DFT results

Q: What does r2SCAN+rVV10 give for Cs4 Pm3 Se8 Tb1 (R-3m)?
A: The volume of the conventional unit cell (hexagonal axes, 48 atoms) is 1597 Å³.

Q: What does r2SCAN meta-GGA give for Co5 Mo1 Pt1 Ta1 (P4/mmm)?
A: The volume of the conventional unit cell is 97.93 Å³ and the number of atoms in the cell is 8.

Task: estimate the MACE-MPA-0+D3(BJ) (machine-learned potential) result for Al1 As1 Ca1 O1 (P63mc).
Answer: volume of the conventional unit cell 145.1 Å³ and number of atoms in the cell 8

Q: What does DFT (PBE) give for Zn4Te3S (P-43m)?
A: The volume of the conventional unit cell is 214.9 Å³ and the number of formula units Z is 1.

Task: estimate the PET-OMAD-S+D3(BJ) (machine-learned potential) result for 1T-hafnium diselenide (P-3m1).
Answer: volume of the conventional unit cell 67.55 Å³ and number of atoms in the cell 3

Q: What does r2SCAN meta-GGA give for Ba2 Nb1 O5 Rb1 (I4/mcm)?
A: The volume of the conventional unit cell (Z = 4) is 685.8 Å³.

Task: estimate the vdW-DF-C09 result for WO3 (P-421m).
Answer: volume of the conventional unit cell 224.1 Å³ and number of atoms in the cell 16

Q: What does DFT (PBE) give for Al1 Ga1 Sb2 (Ima2)?
A: The volume of the conventional unit cell is 964.0 Å³ and the number of formula units Z is 8.